DFT results

Q: What does PET-OMat-S (machine-learned potential) give for Ga<sub>5</sub>Al<sub>3</sub>P<sub>4</sub>As<sub>4</sub> in P-1?
A: The unit cell volume is 292.6 Å³, the number of formula units Z is 1 and the volume per atom is 18.29 Å³.

Task: estimate the r2SCAN result for Al2TmGe2 in P4/nmm, no. 129.
Answer: volume of the unit cell 199.1 Å³, number of formula units Z 2 and volume per atom 19.91 Å³